[DFT (PBEsol)] Cr₅Sn (#164): unit cell volume (Z = 1) = 77.22 Å³
[DFT (r2SCAN)] Ba₃Sr₂CaSi₂Cl₄ (#5): unit cell volume = 798.7 Å³, number of formula units Z = 2
[MACE-MPA-0 (machine-learned potential)] CaCoOS (#36): volume of the unit cell (16 atoms) = 270.5 Å³
[AM05] ordered Ga₀.₂₅Al₀.₇₅P₀.₇₅Sb₀.₂₅ (#25): unit cell volume = 179.4 Å³, number of atoms in the cell = 8
[DFT (r2SCAN)] Na₉W₂N₇ (#146): volume of the unit cell (hexagonal axes, 54 atoms) = 920.2 Å³, volume per atom = 17.04 Å³
[PBE+D3] chalcopyrite LiInTe₂: cell volume (16 atoms) = 511.7 Å³
[r2SCAN+D3(BJ)] CdI2-type MgCl₂: unit cell volume (Z = 1) = 66.14 Å³, volume per atom = 22.05 Å³
[DFT (r2SCAN)] reidite (ZrSiO4) (I41/a): unit cell volume (24 atoms) = 236.6 Å³, volume per atom = 9.860 Å³
[DFT (PBEsol)] Hf₂Ir₃Ni₄ (#12): volume of the conventional unit cell = 256.6 Å³, number of formula units Z = 2
[HSE03] ordered TiTaSi₀.₂₅Ge₀.₇₅ (#38): unit-cell volume (24 atoms) = 404.3 Å³, volume per atom = 16.84 Å³
[r2SCAN+U] LiMoF₄ (#20): unit-cell volume (Z = 4) = 318.2 Å³
[r2SCAN+rVV10] CrTe₂F (#166): unit cell volume (hexagonal axes) = 311.6 Å³, number of atoms in the cell = 12
[optB86b-vdW] 2H-SiC (P63mc): volume of the conventional unit cell (Z = 2) = 41.85 Å³
[DFT (r2SCAN)] Sc4BiSe3 (P2/c): unit cell volume = 352.3 Å³, number of atoms in the cell = 16
[DFT (PBE)] SnSiGe2 (R3m): unit cell volume (hexagonal axes) = 311.4 Å³, number of atoms in the cell = 12
[DFT (r2SCAN)] NiPd₃Cu₂In₂ (#69): unit-cell volume (32 atoms) = 471.0 Å³
[r2SCAN+U] Ba₂YFeO₅ (#14): cell volume (36 atoms) = 601.9 Å³
[DFT (PBEsol)] RbSnS2F (P21/m): unit cell volume (Z = 2) = 235.7 Å³
[PET-MAD-S 1.6 (machine-learned potential)] TiVGe₂Si₂ (#22): unit cell volume (Z = 4) = 338.1 Å³
[DFT (PBEsol)] Sc₂W (#139): volume of the conventional unit cell = 122.5 Å³, number of formula units Z = 2, volume per atom = 20.41 Å³
[DFT (PBEsol)] ScVGe₂Si₂ (#38): volume of the unit cell = 183.0 Å³, number of atoms in the cell = 12
[DFT (PBEsol)] In₂PAs (#8): unit-cell volume = 642.7 Å³, number of formula units Z = 6, volume per atom = 26.78 Å³
[PET-OMat-S (machine-learned potential)] ZrTa₃Si₄ (#6): unit cell volume = 127.2 Å³, number of formula units Z = 1
[MACE-MPA-0 (machine-learned potential)] Ag₃Cu₃Sn₂ (#25): volume of the unit cell (Z = 1) = 136.5 Å³
[DFT (PBE)] SnSi₄CGe₄ (#44): conventional cell volume = 412.7 Å³, number of atoms in the cell = 20, volume per atom = 20.64 Å³
[MACE-MPA-0 (machine-learned potential)] Ba₄Zn₂As₃P (#8): cell volume = 610.7 Å³, number of formula units Z = 2
[GFN1-xTB (tight binding)] Cu (#225): cell volume V = 55.90 Å³, number of atoms in the cell = 4
[MACE-MPA-0 (machine-learned potential)] W5TaMo3 (Imm2): cell volume V (18 atoms) = 290.7 Å³
[DFT (r2SCAN)] ScNi₂B₂ (#15): cell volume V = 219.8 Å³, number of formula units Z = 4
[GFN1-xTB (tight binding)] Ga₂AlP₂As (#69): volume of the unit cell (24 atoms) = 432.3 Å³, volume per atom = 18.01 Å³
[MACE-MPA-0+D3(BJ) (machine-learned potential)] Sb₂Te₃ (#12): conventional cell volume (10 atoms) = 315.2 Å³, volume per atom = 31.52 Å³
[PBEsol+D3(BJ)] I (#139): conventional cell volume (2 atoms) = 68.68 Å³